We ran r2SCAN+rVV10 on RbLiPtCl6 in P312 and found that its DOS effective mass md* of the conduction band is 13 m_e, its electron effective density of states (Nc) at 300 K is 1.2e+21 per cm³, its ΔE to next CB is 0.02 eV, its effective mass (holes) is 8.3 m_e, its valence band DOS mass is 13 m_e and its effective valence band density of states (300 K) is 1.1e+21 per cm³.
When Tl5Se2I in I4/mcm is calculated with r2SCAN+rVV10, the DOS effective mass md* of the conduction band is 0.55 m_e, the electron effective density of states (Nc) at 300 K is 1e+19 per cm³, the ΔE to next CB is 0.03 eV, the effective mass (holes) is 0.36 m_e, the valence band DOS mass is 0.50 m_e and the effective valence band density of states (300 K) is 8.8e+18 per cm³.
We ran r2SCAN+rVV10 on Rb2Sc2SnS6 in C2/m and found that its DOS effective mass md* of the conduction band is 1.8 m_e, its electron effective density of states (Nc) at 300 K is 6.1e+19 per cm³, its ΔE to next CB is 1.23 eV, its effective mass (holes) is 1.2 m_e, its valence band DOS mass is 2.8 m_e and its effective valence band density of states (300 K) is 1.2e+20 per cm³.
We ran r2SCAN+rVV10 on RbGdS2 in R-3m and found that its DOS effective mass md* of the conduction band is 1.1 m_e, its electron effective density of states (Nc) at 300 K is 2.9e+19 per cm³, its gap to the next-higher conduction band in the same spin channel is 0.32 eV, its effective mass (holes) is 1.0 m_e, its valence band DOS mass is 1.8 m_e and its effective valence band density of states (300 K) is 6.1e+19 per cm³.
When TcCl4 in Pbca is calculated with r2SCAN+rVV10, the DOS effective mass md* of the conduction band is 11 m_e, the electron effective density of states (Nc) at 300 K is 9.6e+20 per cm³, the gap to the next-higher conduction band in the same spin channel is 0.00 eV, the effective mass (holes) is 41 m_e, the valence band DOS mass is 12 m_e and the effective valence band density of states (300 K) is 1e+21 per cm³.
We ran r2SCAN on Ra2SrUO6 in P21/c and found that its DOS effective mass md* of the conduction band is 42 m_e, its electron effective density of states (Nc) at 300 K is 6.8e+21 per cm³, its ΔE to next CB is 0.00 eV, its effective mass (holes) is 3.8 m_e, its valence band DOS mass is 7.9 m_e and its effective valence band density of states (300 K) is 5.6e+20 per cm³.
When YbYAl6(BO3)8 in R32 is calculated with r2SCAN, the DOS effective mass md* of the conduction band is 17 m_e, the electron effective density of states (Nc) at 300 K is 1.8e+21 per cm³, the effective mass (holes) is 44 m_e, the valence band DOS mass is 23 m_e, the effective valence band density of states (300 K) is 2.8e+21 per cm³ and the spacing between the uppermost valence band and the next one of like spin is 0.00 eV.
We ran r2SCAN on CaSiP2 in P41212 and found that its DOS effective mass md* of the conduction band is 0.40 m_e, its electron effective density of states (Nc) at 300 K is 6.3e+18 per cm³, its ΔE to next CB is 0.00 eV, its effective mass (holes) is 1.5 m_e, its valence band DOS mass is 1.9 m_e and its effective valence band density of states (300 K) is 6.3e+19 per cm³.
We ran r2SCAN+rVV10 on MnSn4Te5 in I4 and found that its DOS effective mass md* of the conduction band is 0.41 m_e, its electron effective density of states (Nc) at 300 K is 6.7e+18 per cm³, its gap to the next-higher conduction band in the same spin channel is 0.23 eV, its effective mass (holes) is 0.12 m_e, its valence band DOS mass is 0.80 m_e and its effective valence band density of states (300 K) is 1.8e+19 per cm³.
We ran r2SCAN on KTbO2 in R-3m and found that its DOS effective mass md* of the conduction band is 1.5 m_e, its electron effective density of states (Nc) at 300 K is 4.6e+19 per cm³, its ΔE to next CB is 2.48 eV, its effective mass (holes) is 2.1 m_e, its valence band DOS mass is 4.2 m_e and its effective valence band density of states (300 K) is 2.2e+20 per cm³.
When Ca3C3Se in P1 is calculated with r2SCAN, the DOS effective mass md* of the conduction band is 0.97 m_e, the electron effective density of states (Nc) at 300 K is 2.4e+19 per cm³, the ΔE to next CB is 1.30 eV, the effective mass (holes) is 0.85 m_e, the valence band DOS mass is 0.94 m_e and the effective valence band density of states (300 K) is 2.3e+19 per cm³.
We ran r2SCAN+rVV10 on K2Ac2NpS6 in C2/m and found that its DOS effective mass md* of the conduction band is 8.8 m_e, its electron effective density of states (Nc) at 300 K is 6.6e+20 per cm³, its gap to the next-higher conduction band in the same spin channel is 0.00 eV, its energy offset to the CBM of the other spin channel is 0.61 eV, its effective mass (holes) is 5.6 m_e and its valence band DOS mass is 5.4 m_e.